Simulation summary

We ran r2SCAN with spin–orbit coupling on electrons in Ag2CdGeS4 (I-42m) and found that its Seebeck coefficient (1e+18 cm⁻³ doping, 300 K) is -264 μV/K, its Seebeck coefficient (1e+19 cm⁻³ doping, 300 K) is -102 μV/K and its Seebeck coefficient (1e+20 cm⁻³ doping, 300 K) is -29 μV/K. When holes in Bi2OF4 (C2/c) is calculated with r2SCAN with spin–orbit coupling, the Seebeck coefficient (1e+18 cm⁻³ doping, 300 K) is 701 μV/K, the Seebeck coefficient (1e+19 cm⁻³ doping, 300 K) is 503 μV/K, the Seebeck coefficient (1e+20 cm⁻³ doping, 300 K) is 305 μV/K and the Seebeck coefficient (1e+21 cm⁻³ doping, 300 K) is 114 μV/K. We ran r2SCAN with spin–orbit coupling on holes in RbSbS2 (P-1) and found that its Seebeck coefficient (1e+18 cm⁻³ doping, 300 K) is 705 μV/K, its Seebeck coefficient (1e+19 cm⁻³ doping, 300 K) is 507 μV/K, its Seebeck coefficient (1e+20 cm⁻³ doping, 300 K) is 310 μV/K and its Seebeck coefficient (1e+21 cm⁻³ doping, 300 K) is 118 μV/K. When holes in Sr2ZnO3 (Pnma) is calculated with HSE06 with spin–orbit coupling, the Seebeck coefficient (1e+18 cm⁻³ doping, 300 K) is 660 μV/K, the Seebeck coefficient (1e+19 cm⁻³ doping, 300 K) is 462 μV/K, the Seebeck coefficient (1e+20 cm⁻³ doping, 300 K) is 270 μV/K and the Seebeck coefficient (1e+21 cm⁻³ doping, 300 K) is 101 μV/K. We ran HSE06 with spin–orbit coupling on holes in CdSnGeAsP (P1) and found that its Seebeck coefficient (1e+18 cm⁻³ doping, 300 K) is -24 μV/K, its Seebeck coefficient (1e+19 cm⁻³ doping, 300 K) is 143 μV/K, its Seebeck coefficient (1e+20 cm⁻³ doping, 300 K) is 74 μV/K and its Seebeck coefficient (1e+21 cm⁻³ doping, 300 K) is 31 μV/K. When electrons in Ge3Te2Se (P3m1) is calculated with HSE06 with spin–orbit coupling, the Seebeck coefficient (1e+18 cm⁻³ doping, 300 K) is -422 μV/K, the Seebeck coefficient (1e+20 cm⁻³ doping, 300 K) is -85 μV/K and the Seebeck coefficient (1e+21 cm⁻³ doping, 300 K) is -57 μV/K. When electrons in Na2Mg(SeO4)2·2H2O (P-1) is calculated with HSE06 with spin–orbit coupling, the Seebeck coefficient (1e+18 cm⁻³ doping, 300 K) is -411 μV/K, the Seebeck coefficient (1e+19 cm⁻³ doping, 300 K) is -220 μV/K and the Seebeck coefficient (1e+20 cm⁻³ doping, 300 K) is -71 μV/K. When electrons in Dion–Jacobson layered perovskite CsBa2Nb3O10 is calculated with r2SCAN with spin–orbit coupling, the Seebeck coefficient (1e+18 cm⁻³ doping, 300 K) is -432 μV/K, the Seebeck coefficient (1e+19 cm⁻³ doping, 300 K) is -234 μV/K and the Seebeck coefficient (1e+20 cm⁻³ doping, 300 K) is -57 μV/K. We ran r2SCAN with spin–orbit coupling on electrons in Sr2BiGaO6 (I4/m) (remark: The undoped crystal's own electrons and holes change the coefficient by 10 μV/K or more up to 10¹⁸ per cm³ at 900 K, and the second set's often at heavier doping and lower temperature too. Those values hang on the gap, and on giving electrons and holes the same relaxation time. r2SCAN usually makes a gap too narrow. HSE06 gives these bands a gap of 1.80 eV) and found that its Seebeck coefficient (1e+18 cm⁻³ doping, 300 K) is -355 μV/K, its Seebeck coefficient (1e+19 cm⁻³ doping, 300 K) is -170 μV/K and its Seebeck coefficient (1e+20 cm⁻³ doping, 300 K) is -50 μV/K. We ran r2SCAN with spin–orbit coupling on electrons in Sr2Ti6O11N2 (Cm) and found that its Seebeck coefficient (1e+18 cm⁻³ doping, 300 K) is -686 μV/K, its Seebeck coefficient (1e+19 cm⁻³ doping, 300 K) is -487 μV/K, its Seebeck coefficient (1e+20 cm⁻³ doping, 300 K) is -287 μV/K and its Seebeck coefficient (1e+21 cm⁻³ doping, 300 K) is -75 μV/K. When electrons in PbZnF6 (R-3) is calculated with HSE06 with spin–orbit coupling, the Seebeck coefficient (1e+18 cm⁻³ doping, 300 K) is -437 μV/K, the Seebeck coefficient (1e+19 cm⁻³ doping, 300 K) is -244 μV/K, the Seebeck coefficient (1e+20 cm⁻³ doping, 300 K) is -86 μV/K and the Seebeck coefficient (1e+21 cm⁻³ doping, 300 K) is -21 μV/K. We ran r2SCAN with spin–orbit coupling on holes in Zn4Te3Se (P-43m) and found that its Seebeck coefficient (1e+18 cm⁻³ doping, 300 K) is 462 μV/K, its Seebeck coefficient (1e+19 cm⁻³ doping, 300 K) is 268 μV/K, its Seebeck coefficient (1e+20 cm⁻³ doping, 300 K) is 105 μV/K and its Seebeck coefficient (1e+21 cm⁻³ doping, 300 K) is 32 μV/K.